DFT (r2SCAN) predicts that cubic Ba2GaO6Ru (Fm-3m, #225) has a shortest Ru–O distance of 1.98 Å, a shortest Ga–O distance of 2.02 Å and a shortest Ba–O distance of 2.82 Å. DFT (r2SCAN) predicts that triclinic Pd5ZnZr6 (P-1, #2) has a shortest Zr–Pd distance of 2.72 Å and a shortest Zr–Zn distance of 2.85 Å. r2SCAN+rVV10 gives C18H16 (P21/c) a shortest C–H distance of 1.08 Å and a minimum C–C interatomic distance of 1.36 Å. DFT (r2SCAN) gives tetragonal CuIr3Sn4Sr2 (P-4m2, #115) a shortest Ir–Sn distance of 2.63 Å, a shortest Cu–Sn distance of 2.64 Å and a shortest Sr–Ir distance of 3.48 Å. r2SCAN+rVV10 predicts that trigonal MoS4Se2Te2W3 (P3m1, #156) has a shortest Mo–S distance of 2.43 Å, a shortest W–S distance of 2.43 Å, a shortest W–Se distance of 2.53 Å and a shortest W–Te distance of 2.69 Å. DFT (r2SCAN) predicts that Ba3Ag3In8 (Immm) has a shortest Ag–In distance of 2.86 Å and a shortest Ba–In distance of 3.56 Å. DFT (r2SCAN) gives tetragonal MgPd6Zr (P4/mmm, #123) a shortest Mg–Pd distance of 2.80 Å, a minimum Pd–Pd interatomic distance of 2.80 Å and a shortest Zr–Pd distance of 2.80 Å. DFT (r2SCAN) gives hexagonal Ga3Ge2MnSc3 (P-62m, #189) a shortest Mn–Ga distance of 2.56 Å, a shortest Ga–Ge distance of 2.61 Å and a shortest Sc–Mn distance of 2.80 Å. r2SCAN+rVV10 predicts that monoclinic BeCN2 (Cm, #8) has a shortest C–N distance of 1.29 Å and a shortest Be–N distance of 1.53 Å. DFT (r2SCAN) predicts that cubic AuBa2Pd (Fm-3m, #225) has a shortest Ba–Au distance of 3.40 Å and a shortest Ba–Pd distance of 3.40 Å. r2SCAN+rVV10 gives rhombohedral BBr12Pr7 (R-3, #148) a shortest Pr–B distance of 2.68 Å and a shortest Pr–Br distance of 2.97 Å. r2SCAN+rVV10 gives La4SnAs2 (I-42d) a shortest La–As distance of 3.03 Å and a shortest La–Sn distance of 3.21 Å.